DFT results

MgZn2F6 (P-31m) by r2SCAN+rVV10 -> mean atomic volume 10.9 A^3/atom
CaFeH3 (Pm-3m) by DFT (r2SCAN) -> calculated band gap 0.00 eV
GeAsS (C2/m) by r2SCAN+D4 -> formation enthalpy -0.20 eV per atom
TlInSnS4 (Pmma) by hybrid DFT (HSE06) -> calculated band gap 1.97 eV; vs experiment: TlInSnS4 (hexagonal): band gap = 1.8 eV